{"compound": "IrO₇Y₃", "space_group": "P2₁/m", "method": "r2SCAN", "bulk modulus [GPa]": 151}
{"compound": "MoO₄Zr", "space_group": "I4₁/amd", "method": "r2SCAN+U", "bulk modulus [GPa]": 270}